Calculated properties

KBeP (space group P-6m2) / r2SCAN meta-GGA / unit cell volume (Z = 1) 62.37 Å³
BaSrCaSeO6 (space group F-43m) / r2SCAN meta-GGA / cell volume V (Z = 4) 536.3 Å³ / volume per atom 13.41 Å³
CdI2-type SiS2 (space group P-3m1) / r2SCAN+rVV10 / conventional cell volume 54.96 Å³ / number of formula units Z 1
TiWNi4 (space group C2/m) / DFT (PBE) / unit-cell volume (Z = 2) 149.0 Å³
Ta2Mo3N5 (space group P-6m2) / DFT (PBEsol) / unit cell volume 102.1 Å³ / number of atoms in the cell 10
CsRbPdSe2 (space group Imm2) / PET-OMat-S+D3(BJ) (machine-learned potential) / cell volume V (10 atoms) 304.2 Å³ / volume per atom 30.42 Å³
CsRbPdIBr5 (space group Imm2) / r2SCAN meta-GGA / unit cell volume (Z = 2) 626.8 Å³
ScMgGa2 (space group P4/mmm) / r2SCAN meta-GGA / unit cell volume (Z = 1) 73.56 Å³